{"formula": "Cs₃CuBr₅", "sg": "I422, tetragonal", "xc": "r2SCAN+U+rVV10", "net magnetic moment [μB/formula unit]": 1.00}